Computed values

- ordered Cs0.5Li0.5CuI2 (I222): r2SCAN+rVV10 formation energy per atom -0.82 eV/atom
- Rb2AgAs3Se6 (P21/c), Ag on As's site, site 4e at 0.28 0.09 0.65: r2SCAN+rVV10 with HSE06 band edges charge-state transition level (+/0) referenced to the VBM 0.09 eV, donor ionization energy (+/0) 2.05 eV, acceptor ionization energy (0/−) 0.62 eV, charge-state transition level (0/−) under the CBM 1.52 eV, charge-state transition level (−/2−) referenced to the VBM 1.14 eV, charge-state transition level (−/2−) under the CBM 1.00 eV
- Ni2CoTaO6 (R3): PET-OMat-S (machine-learned potential) V/N 10.6 Å³/atom
- Ba3Mn2V4O14F2 (C2/m), at T = 300 K: r2SCAN+U lattice thermal conductivity κL in the a direction 1.4 W/m·K, κ_lat (b axis) 2.3 W/m·K, lattice thermal conductivity along the c axis 1.6 W/m·K
- CsMgInF6 (Imma): r²SCAN VB1–VB2 splitting 0.00 eV
- ordered In0.8Al0.2P0.2Sb0.8 (R3m): r²SCAN D(E) averaged from about 0.2 eV below to about 0.2 eV above EF 0.032 states/eV per atom
- Hf3Au3Zn3Al2Ga (P-1): r²SCAN formation energy per atom -0.41 eV/atom
- GaAs/ZnSe interface grown on AlAs(110): HSE06+SOC VBO (GaAs − ZnSe) 0.955 eV, calculated bandgap of GaAs 1.27 eV, calculated bandgap of ZnSe 2.30 eV [measured: the interface of GaAs with ZnSe: valence band offset 1 eV (GaAs's edge is the higher, approximate, Zn-rich growth conditions)]
- Mn5Si3O12 garnet: HSE06+D3 (remark: D3 may have made this false) μ_spin(Mn) 4.39 μB
- Rb2NaMnF6(1 0 0) surface (I4/mmm), thickness t = 5.9 Å: HISS calculated energy gap 5.45 eV
- ScZr2Sb (Cmcm): r²SCAN bulk modulus B 86 GPa
- GaAl2As2Sb (Imm2), (010) in-plane biaxial strain of +3.6%: r²SCAN V/N 26.2 Å³/atom
- TiWMoCo (Imm2): GGA-PBEsol net magnetic moment μ 0.24 Bohr magnetons per atom
- Pd3Bi (P63/mmc): r²SCAN ε2^inter(0.5 eV) 47, ε2^inter(0.75 eV) 54, ε2^inter(1 eV) 38, ε2^inter(1.25 eV) 26, ε2^inter(1.5 eV) 33, ε2^inter(2 eV) 23
- Ca5V3O12F (P-1): r²SCAN V–O nearest-neighbor distance 1.69 Å, Ca–F nearest-neighbor distance 2.32 Å, Ca–O nearest-neighbor distance 2.32 Å
- Ca3La3AlGa2Si3 (C2): HSE06 D(E) averaged from about 0.4 eV below to about 0.4 eV above EF 0.383 states/eV per atom, excess enthalpy over a mechanical mixture of Amm2 CaLaGaSi and Amm2 CaLaAlSi 0.758 meV per atom
- Rb2LaBiTe2S2 (P2/m): r²SCAN hole effective mass (harmonic mean over directions) 1.054 mₑ, maximum phonon frequency at Γ (simulation cell) 211.1 cm⁻¹
- Na2PmYTe4 (P2/m): r2SCAN+rVV10 electron effective mass mn* (density of states) 1.1 mₑ, 300 K effective density of conduction-band states NC 2.8e+19 cm⁻³, energy difference between the first and second conduction bands 0.01 eV, hole effective mass 0.56 mₑ, density of states effective mass of holes 1.0 mₑ, Nv at 300 K 2.5e+19 cm⁻³
- Mg6RhZn (I4/mmm): r²SCAN formation energy per atom -0.18 eV/atom
- 2H-tungsten diselenide, substitutional carbon impurity at the selenium site (C_Se): HSE06 (remark: further charges may be stable) acceptor ionization energy (0/−) 0.88 eV, charge-state transition level (0/−) under the CBM 0.64 eV
- BaFe2S3 (Pm), XPS Fe 2p3/2 signal: HSE06 BE relative to the VBM 705.26 eV
- Ag3AsS3 (R3c), electrons: HSE06+SOC max. power factor/τ (T = 300 K) 14 ×10¹⁰ W/(m K² s), max. power factor/τ (T = 600 K) 37 ×10¹⁰ W/(m K² s), max. power factor/τ (T = 900 K) 53 ×10¹⁰ W/(m K² s)
- RbGe2N3 (Cmc21): r²SCAN Ge–N nearest-neighbor distance 1.77 Å, Rb–N nearest-neighbor distance 2.81 Å
- TcC3O3Cl (I-43m): r2SCAN+rVV10 technetium electric field gradient (Vzz) -0.77 ×10²¹ V/m², asymmetry parameter of the electric field gradient at Tc 0.00, abs(CQ) for Tc 2.41 MHz, highest Tc NQR frequency 0.402 MHz, carbon electric field gradient (Vzz) -6.21 ×10²¹ V/m², asymmetry parameter of the electric field gradient at C 0.02